{"compound": "NaEuO2", "space_group": "R-3m", "method": "DFT-r2SCAN", "volume per atom [Å3/atom]": 14.5}